First-principles data

compound & symmetry & theory & remark & result \\
\hline
PtC$_6$N$_4$H$_{12}$Cl$_2$ & P$\bar{1}$, No. 2 & r²SCAN+rVV10 & - & mean Bader charge (Pt) 0.85 e; mean Bader charge (C) 0.79 e; mean Bader charge (N) -1.34 e; mean Bader charge (H) 0.07 e; mean Bader charge (Cl) -0.52 e \\
Cr$_3$Mo$_2$V & Cmmm, No. 65 & DFT-r2SCAN & - & magnetisation 0.11 T; spin polarisation at Fermi level -31 % \\
F$_7$In$_3$Zr & P1, No. 1 & r²SCAN+rVV10 and r²SCAN & signs depend on the cell's orientation & piezoelectric stress coefficient (e11) -0.18 C/m²; piezoelectric stress coefficient (e12) -0.37 C/m²; piezoelectric stress coefficient (e13) -0.26 C/m²; piezoelectric stress coefficient (e14) -0.05 C/m²; piezoelectric stress coefficient (e15) 0.01 C/m²; piezoelectric stress coefficient (e16) -0.01 C/m² \\
O$_6$Sc$_3$Y & P2$_1$/m, No. 11 & r²SCAN+rVV10 & - & shear modulus 94 GPa; Young's modulus 242 GPa \\